Fr3RbTe2O8 in P-3m1 by r2SCAN => energy above hull 0.0 meV/atom, density 5.60 g/cm³, formation energy with spin-orbit coupling -1.489 eV/atom
BaLaCuSe2S in Cmcm by r2SCAN+rVV10 => mean Bader charge (Ba) 1.46 e, mean Bader charge (La) 1.82 e, mean Bader charge (Cu) 0.34 e, mean Bader charge (Se) -1.19 e, mean Bader charge (S) -1.24 e